Simulation summary

Task: estimate the r²SCAN+rVV10 result for titanium disilicide (001) [Cmcm]/trigonal SrZn₂As₂ (10-11).
Answer: shortest distance across 2.43 Å and interface dipole 0.798 eV

Task: estimate the r²SCAN+rVV10 result for monoclinic tantalum triselenide (001)/cubic YAG (110).
Answer: shortest distance across 1.79 Å

Task: estimate the r²SCAN+rVV10 result for rhombohedral molybdenum diboride (10-14)/tetragonal barium titanate (210).
Answer: shortest distance across 1.41 Å and interface dipole 1.43 eV

Task: estimate the r²SCAN+rVV10 result for cubic magnesium sulfide (100)/cubic carbon (100).
Answer: shortest distance across 1.97 Å and interface dipole -3.21 eV